{"compound": "N4 Nb3 Zr1", "space_group": "No. 187", "method": "DFT (r2SCAN)", "net magnetization [μB per atom]": 0.0}
{"compound": "O2 Sc2 Se1", "space_group": "No. 139", "method": "HSEsol", "net magnetization [μB per atom]": 0.0}
{"compound": "Ru1 S4 Ta1", "space_group": "No. 31", "method": "r2SCAN+rVV10", "net magnetization [μB per atom]": 0.0}
{"compound": "itsiite (Ba₂CaSi₄B₂O₁₄)", "method": "DFT (r2SCAN)", "net magnetization [μB per atom]": 0.0}
{"compound": "CrTi2Te4", "space_group": "C2/m", "system": "spins parallel", "method": "hybrid DFT (HSE06)", "net magnetization [μB per atom]": 0.3}
{"compound": "Be3 Cu1 Ga1 O5", "space_group": "No. 156", "method": "DFT (r2SCAN)", "net magnetization [μB per atom]": 0.0}
{"compound": "Fe2 Ge1 Ta1", "space_group": "No. 225", "method": "PBEsol+SOC", "net magnetization [μB per atom]": 0.3}
{"compound": "Br8 Cs1 Fe2 Sn1", "space_group": "No. 1", "method": "r2SCAN+U+rVV10", "net magnetization [μB per atom]": 0.0}
{"compound": "K4 Pu3 Sc1 Te8", "space_group": "No. 166", "method": "r2SCAN+rVV10", "net magnetization [μB per atom]": 0.9}
{"compound": "Li3 Mg1 Pt2", "space_group": "No. 69", "method": "r2SCAN+rVV10", "net magnetization [μB per atom]": 0.0}
{"compound": "Cr1 O6 Rh1 Sb1", "space_group": "No. 102", "method": "r2SCAN+U", "net magnetization [μB per atom]": 0.2}
{"compound": "Br2 Cl4 Rb2 Ru1", "space_group": "No. 139", "method": "r2SCAN+rVV10", "net magnetization [μB per atom]": 0.0}